Calculated properties

Compound & Symmetry & Method & Result \\
\hline
MgMnO2 & I41/amd & r2SCAN+U & unit cell volume 162.9 Å³; number of atoms in the cell 16; volume per atom 10.18 Å³ \\
SnReS2Se2 & P3m1 & PBE+D3(BJ) & conventional cell volume (Z = 1) 125.5 Å³; volume per atom 20.91 Å³ \\
chalcopyrite CuAlSe2 & I-42d & vdW-DF-C09 & unit cell volume (16 atoms) 351.5 Å³ \\
YB6 & Pm-3m & GGA-PBE & cell volume V 68.80 Å³; number of atoms in the cell 7 \\
V2O5 & Cmcm & r2SCAN+rVV10 & volume of the conventional unit cell (Z = 4) 383.9 Å³ \\
NaYPb2O6 & P4/mmm & GGA-PBEsol & cell volume V 145.4 Å³; number of formula units Z 1 \\
ZnHgTe2 & P3m1 & Stillinger-Weber (force field) & unit cell volume 123.5 Å³; number of formula units Z 1 \\
Ag2HfCl6 & P-31m & r2SCAN+rVV10 & volume of the conventional unit cell (9 atoms) 225.6 Å³ \\